Simulation summary

## a-W₀.₅₁Y₀.₂Al₀.₁₂P₀.₁₇
r²SCAN results
remark: a learned potential made the glass; the alloy has partly unmixed; not converged
thermopower at 300 K: -2.2 μV/K

## amorphous Ni44Ti27Al19P10
r²SCAN results
remark: a learned potential made the glass; some cells are partly ordered; not converged
thermopower at 300 K: 2.1 μV/K